Calculated properties

With r2SCAN meta-GGA, we obtain for orthorhombic TiCoNiIr (Pmmm, No. 47) a density of states at the Fermi level with spin-orbit coupling of 0.49 per eV per atom and an E_coh with spin-orbit coupling of 5.57 eV per atom.

With r2SCAN+U, we obtain for monoclinic Ca2CeNbO6 (Pc, No. 7) a distance to the convex hull of 1 meV per atom and a D_calc of 5.02 g cm⁻³.

Calculations on monoclinic ZnSnO2 (C2/m, No. 12) (300 K) with r2SCAN meta-GGA yield a median group velocity of heat-carrying phonons along the direction of lowest thermal conductivity of 0.90 km/s and a median relaxation time of heat-carrying phonons along the lowest-κ direction of 4.1 ps.

With r2SCAN+rVV10, we obtain for rhombohedral HgInAsSe (R3m, No. 160) an elastic modulus c11 of 86.6 GPa, an elastic modulus c12 of 39.6 GPa, an elastic modulus c13 of 38.0 GPa, an elastic modulus c33 of 101 GPa, an elastic modulus c44 of 18.1 GPa and an elastic modulus c14 of -8.3 GPa.

With r2SCAN+rVV10, we obtain for a-Si–B–Al–O–N (20.4 at.% Si, 15.4 at.% B, 5.8 at.% Al, 30.4 at.% O and 28.1 at.% N) (remark: a learned potential made the glass) a harmonic heat capacity at 100 K of 0.222 J/(g K), a harmonic heat capacity at 150 K of 0.381 J/(g K), a harmonic heat capacity at 200 K of 0.526 J/(g K), a harmonic heat capacity at 250 K of 0.653 J/(g K), a harmonic heat capacity at 300 K of 0.763 J/(g K) and a harmonic heat capacity at 400 K of 0.934 J/(g K).

With r2SCAN meta-GGA, we obtain for Sr2Ni4Sn3Ge (P-4m2) a ħω_p of 4.40 eV, an rms electron group velocity at E_F of 5.16 ×10⁵ m/s, a resistivity–mean free path product (ρλ) of 13.5 ×10⁻¹⁶ Ω m², a minimum plasma frequency of 2.96 eV, a largest principal value of ω_p of 4.97 eV and a resistivity scaling figure of merit ρλ for the best axis of 10.4 ×10⁻¹⁶ Ω m².

Calculations on Sn vacancy in In4Sn3O12 (P1) (site 1a at 0.26 0.08 0.54) with r2SCAN with HSE06 band edges (remark: further charges may be stable) yield a (+4/+3) level relative to the valence band maximum of 0.74 eV, a (+4/+3) level's depth below the conduction band minimum of 2.00 eV, a (+3/+1) level relative to the valence band maximum of 0.84 eV, a (+3/+1) level's depth below the conduction band minimum of 1.91 eV, a (+1/0) level relative to the valence band maximum of 1.65 eV and a (+1/0) level's depth below the conduction band minimum of 1.10 eV.

Calculations on tetragonal TiFe3 (P4/mmm, No. 123) with r2SCAN meta-GGA yield a smallest iron–iron separation d_min of 2.53 Å and a nearest-neighbour Ti–Fe distance of 2.53 Å.

Calculations on tetragonal Cs2OsO2F4 (I4/mmm, No. 139) with r2SCAN meta-GGA yield a ΔE_f of -2.2 eV per atom.

With r2SCAN+rVV10, we obtain for a neutral Co vacancy in MoCoP (Pnma) (24-atom cell, from the pure elements) a defect formation enthalpy ΔH_f of 1.2 eV.

Calculations on orthorhombic Ta4CdC2P (Amm2, No. 38) with DFT (PBEsol) (remark: doubtful: it relaxed to a cell whose proportions differ from the given one's by over 8%) yield a density of states within about 0.4 eV of the Fermi energy of 0.311 states/eV per atom.

With r2SCAN meta-GGA, we obtain for CaRhIr2B2 (Cmmm) a nearest-neighbour Ir–B distance of 2.18 Å, a nearest-neighbour Rh–B distance of 2.18 Å and a smallest calcium–calcium separation d_min of 2.92 Å.